Calculated properties

Within r2SCAN, tetragonal Sn4Pd [P4/nbm] is found to have a calculated E_gap of 0.00 eV.
Within r2SCAN, tetragonal Pb2AlHf5 [I4/mcm] is found to have an ε″ (interband, 0.5 eV) of 65, an ε″ (interband, 0.75 eV) of 47, an ε″ (interband, 1 eV) of 27, an ε″ (interband, 1.25 eV) of 24, an ε″ (interband, 1.5 eV) of 22 and an ε″ (interband, 2 eV) of 15.
Mg3Hf2 [R-3m] was studied in HSE06, where its density of states N(E) averaged over approximately E_F ± 0.2 eV equals 0.364 states/eV per atom.
Within r2SCAN+rVV10, C4H14Br2N2 [P21/c] is found to have an n-type DOS effective mass of 1.0 m_e, an electron effective density of states (Nc) at 300 K of 2.6e+19 cm^-3, an energy separation between the two lowest conduction bands of 0.47 eV, a hole mass of 2.3 m_e, an effective hole mass for density of states calculations of 2.6 m_e and a 300 K effective density of valence-band states N_V of 1.1e+20 cm^-3.